Simulation summary

## Rb3InSe3 [C2/m]
r2SCAN+rVV10 results
mean Rb Bader volume: 30.3 Å^3
mean In Bader volume: 21.1 Å^3
mean Se Bader volume: 46.3 Å^3

## RbSc(SeO3)2 [P63mc]
r2SCAN results
mean Rb Bader volume: 25.5 Å^3
mean Sc Bader volume: 8.4 Å^3
mean Se Bader volume: 16.0 Å^3
mean O Bader volume: 16.0 Å^3

## KAcTiS4 [P21/m]
r2SCAN+rVV10 results
mean K Bader volume: 21.9 Å^3
mean Ac Bader volume: 24.5 Å^3
mean Ti Bader volume: 9.9 Å^3
mean S Bader volume: 34.2 Å^3

## Ba2GeSbAs [P21/m]
r2SCAN+rVV10 results
mean Ba Bader volume: 30.7 Å^3
mean Ge Bader volume: 26.1 Å^3
mean Sb Bader volume: 50.5 Å^3
mean As Bader volume: 39.9 Å^3

## CrMoTe4 [P1]
r2SCAN+rVV10 results
mean Cr Bader volume: 11.7 Å^3
mean Mo Bader volume: 16.3 Å^3
mean Te Bader volume: 32.2 Å^3

## KNa4SnSb3 [P21/c]
r2SCAN+rVV10 results
mean K Bader volume: 22.6 Å^3
mean Na Bader volume: 11.5 Å^3
mean Sn Bader volume: 29.4 Å^3
mean Sb Bader volume: 59.1 Å^3

## Pd8AuSn6 [R-3]
r2SCAN results
mean Pd Bader volume: 18.8 Å^3
mean Au Bader volume: 20.9 Å^3
mean Sn Bader volume: 19.8 Å^3

## ordered Sc2PSe0.5S0.5 [I-4m2]
r2SCAN results
mean Sc Bader volume: 10.8 Å^3
mean P Bader volume: 27.5 Å^3
mean Se Bader volume: 27.5 Å^3
mean S Bader volume: 25.8 Å^3

## BaIr2 [P6/mmm]
r2SCAN results
mean Ba Bader volume: 25.9 Å^3
mean Ir Bader volume: 25.9 Å^3

## Zr2Ir3In2 [R-3m]
r2SCAN results
mean Zr Bader volume: 13.0 Å^3
mean Ir Bader volume: 23.1 Å^3
mean In Bader volume: 19.2 Å^3

## Rb5OsO6 [C2/m]
r2SCAN results
mean Rb Bader volume: 25.1 Å^3
mean Os Bader volume: 9.8 Å^3
mean O Bader volume: 15.3 Å^3

## Sc2Au3Zn5 [Cmc21]
r2SCAN results
mean Sc Bader volume: 11.7 Å^3
mean Au Bader volume: 25.1 Å^3
mean Zn Bader volume: 14.8 Å^3

## NbMnNiIr [Pmmm]
r2SCAN results
mean Nb Bader volume: 12.7 Å^3
mean Mn Bader volume: 10.9 Å^3
mean Ni Bader volume: 12.4 Å^3
mean Ir Bader volume: 19.3 Å^3

## PdIn3Sn [C2/m]
r2SCAN results
mean Pd Bader volume: 21.4 Å^3
mean In Bader volume: 24.3 Å^3
mean Sn Bader volume: 27.4 Å^3

## Li2CuH3 [C2/c]
r2SCAN results
mean Li Bader volume: 3.6 Å^3
mean Cu Bader volume: 16.4 Å^3
mean H Bader volume: 9.6 Å^3

## La6Ti3S14 [P3]
r2SCAN results
mean La Bader volume: 20.9 Å^3
mean Ti Bader volume: 10.2 Å^3
mean S Bader volume: 28.1 Å^3

## RbHIF7 [P-1]
r2SCAN results
mean Rb Bader volume: 25.8 Å^3
mean H Bader volume: 0.9 Å^3
mean I Bader volume: 12.2 Å^3
mean F Bader volume: 15.8 Å^3

## W2RhPt [Cmmm]
r2SCAN results
mean W Bader volume: 13.8 Å^3
mean Rh Bader volume: 15.1 Å^3
mean Pt Bader volume: 17.0 Å^3

## HfTiInC [P63mc]
r2SCAN results
mean Hf Bader volume: 14.1 Å^3
mean Ti Bader volume: 10.4 Å^3
mean In Bader volume: 26.8 Å^3
mean C Bader volume: 14.0 Å^3

## La8YIn2 [Immm]
r2SCAN results
mean La Bader volume: 34.0 Å^3
mean Y Bader volume: 33.8 Å^3
mean In Bader volume: 40.7 Å^3

## Pd5AgAu4 [P4/mmm]
r2SCAN results
mean Pd Bader volume: 15.4 Å^3
mean Ag Bader volume: 15.6 Å^3
mean Au Bader volume: 17.2 Å^3

## FrFe2Br8 [C2/m]
r2SCAN+U+rVV10 results
mean Fr Bader volume: 41.9 Å^3
mean Fe Bader volume: 12.0 Å^3
mean Br Bader volume: 39.1 Å^3

## BaGdCl5 [C2/c]
r2SCAN+rVV10 results
mean Ba Bader volume: 25.9 Å^3
mean Gd Bader volume: 15.8 Å^3
mean Cl Bader volume: 27.5 Å^3

## Sc6FeCo5 [Immm]
r2SCAN results
mean Sc Bader volume: 10.8 Å^3
mean Fe Bader volume: 20.4 Å^3
mean Co Bader volume: 20.5 Å^3